Calculated properties

chalcopyrite InGaAs₂; r2SCAN + spin-orbit coupling (remark: The undoped crystal's own electrons and holes change the coefficient by 10 μV/K or more up to 10¹⁸ per cm³ at 600 K and up to 10¹⁹ at 900 K, and the second set's often at heavier doping and lower temperature too. Those values, of which some even have their sign reversed, hang on the gap, and on giving electrons and holes the same relaxation time. r2SCAN usually makes a gap too narrow. HSE06 gives these bands a gap of 0.80 eV); 300 K conductivity-to-relaxation-time ratio (undoped) 0.00024 ×10¹⁸ per Ω m s; 600 K conductivity-to-relaxation-time ratio (undoped) 0.044 ×10¹⁸ per Ω m s; 900 K conductivity-to-relaxation-time ratio (undoped) 0.31 ×10¹⁸ per Ω m s
orthorhombic La₃SbN₂ in Pmmn; r2SCAN + spin-orbit coupling (remark: The undoped crystal's own electrons and holes change the coefficient by 10 μV/K or more up to 10¹⁸ per cm³ at 300 K, up to 10¹⁹ at 600 K and up to 10²⁰ at 900 K, and the second set's often at heavier doping and lower temperature too. Those values hang on the gap, and on giving electrons and holes the same relaxation time. r2SCAN usually makes a gap too narrow. HSE06 gives these bands a gap of 0.25 eV); 300 K conductivity-to-relaxation-time ratio (undoped) 0.085 ×10¹⁸ per Ω m s; 600 K conductivity-to-relaxation-time ratio (undoped) 0.92 ×10¹⁸ per Ω m s; 900 K conductivity-to-relaxation-time ratio (undoped) 2.5 ×10¹⁸ per Ω m s
monoclinic NiP₂; r2SCAN + spin-orbit coupling (remark: The undoped crystal's own electrons and holes change the coefficient by 10 μV/K or more up to 10¹⁹ per cm³ at 600 K and up to 10²⁰ at 900 K, and the second set's often at heavier doping and lower temperature too. Those values, of which some even have their sign reversed, hang on the gap, and on giving electrons and holes the same relaxation time. r2SCAN usually makes a gap too narrow); undoped electrical conductivity over relaxation time along the third principal axis at 300 K 0.00017 ×10¹⁸ per Ω m s; undoped electrical conductivity over relaxation time along the third principal axis at 600 K 0.055 ×10¹⁸ per Ω m s; undoped electrical conductivity over relaxation time along the third principal axis at 900 K 0.49 ×10¹⁸ per Ω m s
orthorhombic Na₂AuSb in Cmcm; HSE06 + spin-orbit coupling; intrinsic c-axis conductivity per unit relaxation time (σ_c/τ) at T = 300 K 9.7e-05 ×10¹⁸ per Ω m s; intrinsic c-axis conductivity per unit relaxation time (σ_c/τ) at T = 600 K 0.073 ×10¹⁸ per Ω m s; intrinsic c-axis conductivity per unit relaxation time (σ_c/τ) at T = 900 K 0.89 ×10¹⁸ per Ω m s
monoclinic RhSi in P2₁/c; r2SCAN + spin-orbit coupling (remark: The undoped crystal's own electrons and holes change the coefficient by 10 μV/K or more up to 10²⁰ per cm³ at 300 K, up to 10²¹ at 600 K and up to 10²¹ at 900 K, and the second set's often at heavier doping and lower temperature too. Those values, of which some even have their sign reversed, hang on the overlap, and on giving electrons and holes the same relaxation time. HSE06 gives these bands no gap); undoped electrical conductivity over relaxation time along the third principal axis at 300 K 29 ×10¹⁸ per Ω m s; undoped electrical conductivity over relaxation time along the third principal axis at 600 K 34 ×10¹⁸ per Ω m s; undoped electrical conductivity over relaxation time along the third principal axis at 900 K 36 ×10¹⁸ per Ω m s
orthorhombic In₂AlN₃ in Cmc2₁; r2SCAN + spin-orbit coupling; 900 K conductivity-to-relaxation-time ratio (undoped) 0.0022 ×10¹⁸ per Ω m s
Ca2As in I4/mmm; r2SCAN + spin-orbit coupling (remark: The undoped crystal's own electrons and holes change the coefficient by 10 μV/K or more up to 10²¹ per cm³ at 300 K, up to 10²¹ at 600 K and up to 10²¹ at 900 K, and the second set's often at heavier doping and lower temperature too. Those values, of which some even have their sign reversed, hang on the overlap, and on giving electrons and holes the same relaxation time. r2SCAN can close a real gap. HSE06 gives these bands a gap of 0.39 eV); 300 K conductivity-to-relaxation-time ratio (undoped) 7.2 ×10¹⁸ per Ω m s; 600 K conductivity-to-relaxation-time ratio (undoped) 11 ×10¹⁸ per Ω m s; 900 K conductivity-to-relaxation-time ratio (undoped) 15 ×10¹⁸ per Ω m s
SnGeS2 in Pmc21; HSE06 + spin-orbit coupling; ratio of a-axis electrical conductivity to relaxation time at 600 K without doping 2.1e-05 ×10¹⁸ per Ω m s; ratio of a-axis electrical conductivity to relaxation time at 900 K without doping 0.0025 ×10¹⁸ per Ω m s; undoped electrical conductivity over relaxation time along the b axis at 600 K 2.2e-05 ×10¹⁸ per Ω m s; undoped electrical conductivity over relaxation time along the b axis at 900 K 0.0026 ×10¹⁸ per Ω m s; intrinsic c-axis conductivity per unit relaxation time (σ_c/τ) at T = 900 K 0.0026 ×10¹⁸ per Ω m s